DFT results

We ran PET-OMAD-S (machine-learned potential) on Sr6Se3TeS2 [C2/m] (on the lattice of Ba6Se3TeS2) and found that its frequency of the lowest Γ-point optical mode (negative values denote imaginary frequencies) is 23.80 1/cm.
We ran DFT (r2SCAN) on titanite-type CaGe2O5 [C2/c, no. 15] (-1% isotropic strain within the (001) plane) and found that its frequency of the lowest Γ-point optical mode (negative values denote imaginary frequencies) is 78.71 1/cm, its average electronic part of the relative permittivity is 3.533 and its isotropically averaged refractive index n(λ → ∞) is 1.879.
When Al8CdCaO14 [C2, no. 5] (under uniaxial strain of +1.5% in the [010] direction) is calculated with DFT (r2SCAN), the frequency of the lowest Γ-point optical mode (negative values denote imaginary frequencies) is 103.1 1/cm, the average electronic part of the relative permittivity is 2.779 and the isotropically averaged refractive index n(λ → ∞) is 1.667.
We ran r²SCAN+rVV10 on Zr3SSe3Te2 [P3m1, no. 156] and found that its frequency of the lowest Γ-point optical mode (negative values denote imaginary frequencies) is 20.51 1/cm.
When GaAuBi2 [R3m] is calculated with DFT-PBEsol, the frequency of the lowest Γ-point optical mode (negative values denote imaginary frequencies) is 22.57 1/cm.
When ordered Hg0.25Zn0.75Se0.5Te0.5 [Cm, no. 8] is calculated with hybrid DFT (HSE06), the frequency of the lowest Γ-point optical mode (negative values denote imaginary frequencies) is 29.31 1/cm.
When Hg4Zn2S3Se3 [P3m1] (-1.5% biaxial strain in the (0001) plane) is calculated with Stillinger-Weber (force field), the frequency of the lowest Γ-point optical mode (negative values denote imaginary frequencies) is 26.92 1/cm.
When MoTiTaP3 [R3, no. 146] is calculated with DFT-PBEsol, the frequency of the lowest Γ-point optical mode (negative values denote imaginary frequencies) is 171.9 1/cm.
We ran PET-MAD-S 1.6 (machine-learned potential) on stannite InZn2CuS4 [I-42m, no. 121] (under uniaxial strain of +0.8% in the [110] direction) and found that its frequency of the lowest Γ-point optical mode (negative values denote imaginary frequencies) is 78.23 1/cm.
We ran DFT (r2SCAN) on BiHf [P213, no. 198] and found that its frequency of the lowest Γ-point optical mode (negative values denote imaginary frequencies) is 70.48 1/cm.
We ran rVV10 on Ga2Se2S [Cm, no. 8] and found that its frequency of the lowest Γ-point optical mode (negative values denote imaginary frequencies) is 19.93 1/cm.
We ran PET-OMat-S+D3(BJ) (machine-learned potential) on CdAgLaSb2 [P3m1, no. 156] (at a pressure of 3 GPa) and found that its frequency of the lowest Γ-point optical mode (negative values denote imaginary frequencies) is 48.20 1/cm.
When ordered TiS0.5Se0.5Te [P3m1, no. 156] is calculated with r²SCAN+D3(BJ), the frequency of the lowest Γ-point optical mode (negative values denote imaginary frequencies) is 23.16 1/cm.
We ran DFT-PBEsol on Sn2CuAuPd4 [Amm2, no. 38] and found that its frequency of the lowest Γ-point optical mode (negative values denote imaginary frequencies) is 43.81 1/cm, its electron-phonon coupling strength λ is 0.365 and its electronic MFP λe (T = 300 K) is 8.237 nm.
When ordered Hg0.6Zn0.4Te [Imm2, no. 44] is calculated with Stillinger-Weber (force field), the frequency of the lowest Γ-point optical mode (negative values denote imaginary frequencies) is 33.62 1/cm.
When ordered Na0.5Li0.5GaS2 [I-4, no. 82] is calculated with DFT (r2SCAN), the frequency of the lowest Γ-point optical mode (negative values denote imaginary frequencies) is 105.0 1/cm, the average electronic part of the relative permittivity is 4.373, the isotropically averaged refractive index n(λ → ∞) is 2.091 and the extraordinary minus ordinary refractive index is 0.032.